AgCuIn2S4 [I-4, #82] by DFT-r2SCAN -> mean electron mass 0.11 m_e